At the HSE06 hybrid DFT level, a randomly mixed alloy of CuAl0.25B0.75Se2 in I-42d shows a conduction band edge near k = (0.23, 0, 1) relative to the VBM of 2.69 eV.
According to HSE06 hybrid DFT, a randomly mixed alloy of B0.967In0.033P in P63mc has a band gap from the valence band maximum to the conduction band edge at M of 1.85 eV.